{"formula": "CsLiHf2S5", "sg": "#8", "xc": "a learned potential, harmonic, on a structure that the potential relaxed and DFT didn't", "first phononic band gap edge ratio from a machine-learned interatomic potential (upper/lower, 1 when there is no gap)": 1.08, "MLIP zero-point energy E_ZPE [meV/atom]": 37.5, "vibrational contribution to the entropy at T = 298 K (ML potential) [J/(mol K)]": 293.4}
{"formula": "NaMg2In", "sg": "#225", "xc": "a learned potential, harmonic, on a structure that the potential relaxed and DFT didn't", "first phononic band gap edge ratio from a machine-learned interatomic potential (upper/lower, 1 when there is no gap)": 1, "MLIP zero-point energy E_ZPE [meV/atom]": 27.1, "vibrational contribution to the entropy at T = 298 K (ML potential) [J/(mol K)]": 148.0}